{"compound": "Lu2ZnSe4", "space_group": "P63mc", "method": "r2SCAN+rVV10", "total spin moment [μB/formula unit]": 0.00}
{"compound": "potassium samarium sulfide (KSmS₂)", "space_group": "R-3m, rhombohedral", "method": "LDA+U", "remark": "other calculations of this phase find no net moment", "total spin moment [μB/formula unit]": 4.98}
{"compound": "cubic perovskite SrFeO3", "space_group": "Pm-3m", "method": "LDA", "total spin moment [μB/formula unit]": 3.34}
{"compound": "uranium cobalt germanide (UCo₆Ge₆)", "space_group": "P6/mmm, hexagonal", "method": "r2SCAN", "total spin moment [μB/formula unit]": 2.9}